DFT results

formula & space group & theory & root-mean-square Fermi velocity [10⁵ m/s] & plasma frequency along a [eV] & plasma frequency along b [eV] & plasma frequency along c [eV] \\
\hline
barium niobium oxide (Ba2Nb5O9) & P4/mmm & r²SCAN & 5.75 & 3.65 & 3.65 & 1.18 \\